DFT results

Y2Rh2Al3 [C2/m] / r²SCAN / bandwidth of hyperbolic dispersion: 0.00 eV / mean imaginary dielectric constant ε₂ due to interband transitions at wavelengths of 800 to 2500 nm: 36